Simulation summary

r2SCAN meta-GGA gives TiMoC₂ (space group R3̄m) an interband ε2 (0.5 eV) of 48, an interband ε2 (0.75 eV) of 41, an interband ε2 (1 eV) of 48, an interband ε2 (1.25 eV) of 29, an interband ε2 (1.5 eV) of 19 and an interband ε2 (2 eV) of 14. r²SCAN+rVV10 predicts that AgInHfTe₃ (space group Cmcm) has a field gradient Vzz (Hf) of 11.5 ×10²¹ V/m², a field gradient's asymmetry (Hf) of 0.92, a quadrupole coupling size (Hf) of 935 MHz and a highest NQR line (Hf) of 182 MHz. DFT (PBEsol) gives Mg2Pt6C (space group Fm-3m) a bulk modulus of 218 GPa. r2SCAN meta-GGA gives Sr₂MgPt₄Ga₃ (space group P4̄m2) an absorption of a small sphere in water (400 to 700 nm) of 28 μm²/μm³ and an absorption of a small sphere in water (700 to 1350 nm) of 4.7 μm²/μm³.